DFT results

We ran DFT-r2SCAN on CaCuAu (space group P-6m2) and found that its magnitude of e²qQ/h at the Cu site is 26.6 MHz and its highest-frequency Cu NQR line is 13.3 MHz.